## SrCu2GeS4 (P3221)
DFT-r2SCAN results
bulk elastic modulus: 65 GPa

## Ca2IrZn7 (P-4m2)
DFT-r2SCAN results
Re(ε) at 633 nm: -13
imaginary part of the dielectric constant at a wavelength of 633 nm: 12

## m-ZrO2, N(O)-N(O) associate
DFT-r2SCAN results
E_b (N(O)²⁺ + N(O)²⁺ → (N(O)-N(O))⁴⁺, positive if bound): 3.49 eV
E_b (N(O)⁺ + N(O)²⁺ → (N(O)-N(O))³⁺, positive if bound): 3.89 eV
E_b (N(O)⁺ + N(O)⁺ → (N(O)-N(O))²⁺, positive if bound): 3.55 eV
E_b (N(O)⁻ + N(O)²⁺ → (N(O)-N(O))⁺, positive if bound): 2.34 eV
E_b (N(O)⁻ + N(O)⁻ → (N(O)-N(O))²⁻, positive if bound): -0.21 eV

## AgBi3 (Imm2)
r2SCAN+rVV10 results
main component V_zz of the EFG tensor at Ag: -2.26 ×10²¹ V/m²
Ag-site field-gradient asymmetry parameter: 0.10

## Pu2Rh3Al (R-3m)
DFT-r2SCAN results
net magnetization: 0.00 Bohr magnetons per atom

## GaAlP2 (R3m), Si(Al) center, in the growth that favours it most
r2SCAN with HSE06 band edges results
formation energy at the VBM for charge state +1: -1.09 eV
formation energy at the VBM for charge state 0: 1.12 eV
formation energy at the VBM for charge state -1: 3.79 eV

## AlAsSiO (P4/nmm)
DFT-HSE06 results
V/N: 16.0 Å3/atom

## rhombohedral C60 polymer (C)
r2SCAN+rVV10 results
thermal-conductivity-weighted median phonon mean free path at room temperature from r2SCAN BTE calculations: 824.1 nm
Tr(κ_L)/3 of the isotopically pure material at room temperature (BTE, r2SCAN functional): 145.66 W/mK
four-phonon contribution to the total scattering rate of heat-carrying phonons at room temperature (BTE, r2SCAN): 1.2 %

## Y3PdAg2 (P4/mmm), at 1.5 GPa
DFT (LDA) results
calculated band gap E_g: 0.00 eV

## Sr2HgSbAs (Cmc21)
r2SCAN shifted to the HSE06 gap + SOC results
long-wavelength refractive index: 3.63
clamped-ion dielectric permittivity ε(∞): 13.1
real part of the complex refractive index at 589 nm: 3.93
Δn (long-wavelength limit): 0.606
birefringence Δn at 589 nm: 0.623
photon energy hν at the 1 per micron onset of direct absorption: 0.42 eV

## Ba3YIn4 (P4/mmm)
DFT-r2SCAN results
G-modulus: 15.3 GPa
E: 39.5 GPa
Poisson ratio (ν): 0.29
crystal density: 5.66 g/cm3
bulk modulus of elasticity: 30.8 GPa
universal elastic anisotropy index: 3.1

## PtAl3 (P63/mmc)
DFT-r2SCAN results
heat of formation: -0.53 eV/atom